Simulation summary

Task: estimate the DFT-r2SCAN result for Be on Ga's site next to Te on As's site in CuAu-I ordered InGaAs2 in P-4m2 (an ordered alloy).
Answer: lowest total energy found for defects 4.84 Å apart minus that of the nearest pair in the 0 charge state 0.19 eV and lowest total energy found for defects 5.01 Å apart minus that of the nearest pair in the 0 charge state 0.19 eV

Q: What does DFT-r2SCAN give for a N-on-As substitution adjacent to an O-on-As substitution (NAs–OAs) in ZB gallium arsenide?
A: The lowest total energy found for defects 5.67 Å apart minus that of the nearest pair in the +1 charge state is 0.16 eV.

Q: What does DFT-r2SCAN give for an In-on-Hf substitution adjacent to a N-on-O substitution (InHf–NO) in monoclinic hafnium oxide?
A: The lowest total energy found for defects 4.6 Å apart minus that of the nearest pair in the -2 charge state is -0.05 eV and the lowest total energy found for defects 4.92 Å apart minus that of the nearest pair in the -2 charge state is -0.08 eV.

Task: estimate the DFT-r2SCAN result for a Hf-on-Al substitution adjacent to a Si-on-Al substitution (HfAl–SiAl) in rhombohedral perovskite lanthanum aluminate.
Answer: lowest total energy found for defects 5.36 Å apart minus that of the nearest pair in the +2 charge state 0.06 eV and lowest total energy found for defects 5.37 Å apart minus that of the nearest pair in the +2 charge state 0.07 eV